First-principles data

crystal	symmetry	case	functional	result
LaRu2Si2	I4/mmm	-	r²SCAN	spectral reflectance R(λ) at 450 nm 39 %; spectral reflectance R(λ) at 550 nm 49 %; spectral reflectance R(λ) at 633 nm 47 %; spectral reflectance R(λ) at 650 nm 46 %
triclinic SrMnO2(SO4)	#2	-	r2SCAN+U	cell volume per atom 12.6 Å^3/atom
MnTi2GeO6	R3	-	r2SCAN+U	minimum titanium–oxygen bond distance d_min 1.86 Å; minimum germanium–oxygen bond distance d_min 2.00 Å; minimum manganese–oxygen bond distance d_min 2.12 Å
trigonal NiRhIO6	#163	-	r²SCAN	density of states effective mass for electrons 4.5 mₑ; effective conduction band density of states (300 K) 2.4e+20 cm^-3; separation between the lowest conduction band and the next one of the same spin 0.22 eV; hole mass 4.4 mₑ; mdh* 13 mₑ; valence band effective density of states Nv at room temperature 1.2e+21 cm^-3
hexagonal YPtIn	#189	-	r²SCAN	u_rms of Y along c at 298 K 0.083 Å; rms displacement of Y perpendicular to c at 298 K 0.089 Å; u_rms of Pt along c at 298 K 0.087 Å; rms displacement of Pt perpendicular to c at 298 K 0.085 Å; u_rms of In along c at 298 K 0.092 Å; rms displacement of In perpendicular to c at 298 K 0.083 Å
hexagonal K3Mo2O7Br	#194	-	r²SCAN	Fröhlich polaron constant α of conduction electrons 11.8; ⟨ħω_LO⟩ 28 meV
tetragonal TiNb2N	#129	constrained to the HfNb2N lattice	r²SCAN	DOS within ~0.2 eV of EF 0.678 states/eV per atom
trigonal NaRaCuF6	#149	-	r²SCAN	heat of formation -2.81 eV atom⁻¹
orthorhombic MgCuIn2	#63	-	r²SCAN	spectral reflectance R(λ) at 450 nm 77 %; spectral reflectance R(λ) at 550 nm 72 %; spectral reflectance R(λ) at 633 nm 69 %; spectral reflectance R(λ) at 650 nm 70 %
monoclinic Cs3AlO3	#14	at a temperature of 300 K	r²SCAN	κL,a 0.58 W/(m·K); lattice contribution to the b-axis thermal conductivity 0.41 W/(m·K); LTC along the c-axis 0.60 W/(m·K)
BaCaAuTe3	Cmcm	-	r2SCAN+rVV10	(ρλ)_max (worst transport axis) 66.6 ×10⁻¹⁶ Ω m²
orthorhombic ZrMo2B4	#71	-	PBEsol	heat of formation -0.72 eV atom⁻¹